Q: What does HSE06 give for Mg2HfZrN4 (space group P2/m, no. 10)?
A: The cell volume V is 90.27 Å³ and the number of formula units Z is 1.

Task: estimate the GGA-PBEsol result for ZrSn2C3 (space group Imm2, no. 44).
Answer: cell volume V (12 atoms) 193.2 Å³

Q: What does PET-OMat-S (machine-learned potential) give for Fe3S4 (space group P63/m)?
A: The cell volume V (14 atoms) is 222.7 Å³ and the volume per atom is 15.91 Å³.

Q: What does PET-OMAD-S (machine-learned potential) give for zinc-blende CdSe (space group F-43m)?
A: The cell volume V is 225.2 Å³ and the number of formula units Z is 4.